DFT results

Formula & Symmetry & System & Theory & Computed band-gap energy [eV] & expt. \\
\hline
C$_2$GeSi$_4$Sn$_5$ & Cm & - & PBEsol & 0.00 & - \\
ordered Ga$_{0.75}$Al$_{0.25}$N & P3m1 & +1.6% [0001] uniaxial strain & HSE06@PBE & 3.42 & Ga0.75Al0.25N (alloy, amorphous): optical gap 4.1 eV (film, from transmission cutoff near 300 nm, UV-visible transmission) \\